Computed values

We ran r2SCAN+rVV10 on C14H14F2N2NiO10S2 (P-1) and found that its opposite-spin valence band edge below the VBM is 0.06 eV and its E_CBM(opposite spin) − E_CBM is 0.00 eV. When LiSn(NH2)3 (P21/c) is calculated with r2SCAN+rVV10, the calculated direct band gap with SOC is 3.17 eV. When C14H10N2 (P21/c) is calculated with r2SCAN+rVV10, the conduction-band effective mass is 3.80 mₑ. When Li2HfI6 (R-3) is calculated with r2SCAN+rVV10, the atomic volume is 34 Å3/atom. We ran r2SCAN+rVV10 on amorphous Ga63Zn32Mg5 oxide (remark: a learned potential made the glass) and found that its harmonic specific heat at 500 K is 0.591 J/(g K) and its harmonic specific heat at 600 K is 0.611 J/(g K). We ran r²SCAN on Na3CeHo2S6 (C2/m) and found that its net magnetisation (Ho-4f moments not included) is 0.00 μB per formula unit. When CaCN2 (P63/mmc) is calculated with GGA-PBEsol, the single-crystal elastic constant C13 is 56.03 GPa, the single-crystal elastic constant C33 is 211.9 GPa, the single-crystal elastic constant C44 is 5.81 GPa and the Poisson's ratio (Voigt–Reuss–Hill average) is 0.383. We ran OFR2 on LaCrB4 (Cmmm) and found that its atomic volume is 11 Å3/atom. When NaMg2In2Cl7 (C2/m) is calculated with HSE06, the calculated smallest valence-to-conduction band separation at the same k-point is 4.17 eV and the calculated band-gap energy (incl. SOC) is 4.14 eV. We ran r²SCAN on a self-trapped hole (STH) in L-Mg2NF and found that its energy gain of the trapped state over the delocalized state is 0.33 eV, its Et − Ev is 1.25 eV, its strain energy of the distorted lattice is 0.92 eV and its activation energy for hopping is 0.04 eV. We ran r2SCAN with HSE06 band edges on F substituting for O (F(O)) in BaSc2Si3O10 (P21/m) (4f position, fractional coordinates 0.15, 0.61, 0.49, optimal growth conditions for forming this defect) (remark: further charges may be stable) and found that its formation energy (EF = Eg/2) is 0.18 eV. We ran r2SCAN + spin-orbit coupling on free carriers (electrons) in KAuSe2 (P4/mbm) (remark: The undoped crystal's own electrons and holes change the coefficient by 10 μV/K or more up to 10¹⁹ per cm³ at 900 K, and the second set's often at heavier doping and lower temperature too. Those values hang on the gap, and on giving electrons and holes the same relaxation time. r2SCAN usually makes a gap too narrow. HSE06 gives these bands a gap of 1.60 eV) and found that its Seebeck coefficient (1e+18 cm⁻³ doping, 600 K) is -749 uV/K, its Seebeck coefficient (1e+19 cm⁻³ doping, 600 K) is -552 uV/K, its Seebeck coefficient (1e+20 cm⁻³ doping, 600 K) is -354 uV/K and its Seebeck coefficient (1e+21 cm⁻³ doping, 600 K) is -165 uV/K. When rock-salt MgS (Fm-3m) is calculated with HSE06, the single-crystal elastic constant C33 is 150 GPa, the single-crystal elastic constant C44 is 58.2 GPa and the single-crystal elastic constant C66 is 58.2 GPa. When PdIn6Bi2 (P-62m) is calculated with r2SCAN+rVV10, the magnitude of the Bi quadrupole coupling constant is 163 MHz and the highest Bi NQR frequency is 27.2 MHz. When VAgSb (P4/nmm) is calculated with r²SCAN, the normalized volume derivative of the magnetic moment, (V/M)(dM/dV) is 2.24 and the bulk modulus of elasticity is 73.0 GPa. We ran r²SCAN on YCu2Ge2 (I4/mmm) and found that its phonon cutoff energy is 34 meV. When β-PbO2 (biaxially strained by +2.4% in the (100) plane) is calculated with r²SCAN, the minimum optical phonon frequency ω_min at the Γ point (imaginary modes negative) is 72.17 cm^-1. When Ca2Cu2Ga (Immm) is calculated with r²SCAN, the VLT (10 nm film) is 39 %, the width of the hyperbolic frequency range is 0.00 eV and the average interband dielectric loss factor ε″ over the 800–2500 nm band is 40. When Y2Ni12P7 (P-6) is calculated with isotropic Eliashberg theory in r2SCAN, the superconducting critical temperature Tc (isotropic Migdal–Eliashberg, r2SCAN) is 0.2 K. We ran LDA on MoIr2Si2 (P-3m1) and found that its atomic volume is 14 Å3/atom. We ran r²SCAN on MgAgGa6 (Cmmm) and found that its interband ε2 at 0.5 eV is 208, its interband ε2 at 0.75 eV is 123, its interband ε2 at 1 eV is 89, its interband ε2 at 1.25 eV is 61, its interband ε2 at 1.5 eV is 38 and its interband ε2 at 2 eV is 17. When Sr3Pt3Ga2 (Pnma) is calculated with r²SCAN, the mean atoms-in-molecules (AIM) basin volume for Sr is 19.7 Å3, the mean atoms-in-molecules (AIM) basin volume for Pt is 32.3 Å3 and the mean atoms-in-molecules (AIM) basin volume for Ga is 17.8 Å3. We ran r²SCAN on BaRh2Sb2 (P4/nmm) and found that its unscreened Drude ħω_p is 3.87 eV, its minimum Drude plasma frequency over polarization directions is 2.32 eV, its lowest-energy plasmon is 12.74 eV, its plasmonic quality factor −ε1/ε2 at 633 nm is 0.15, its αs (opaque sample) is 44 % and its VLT (10 nm film) is 42 %. We ran rev-vdW-DF2 on alpha-KrF2 (1.5 GPa) and found that its calculated band-gap energy is 2.6 eV.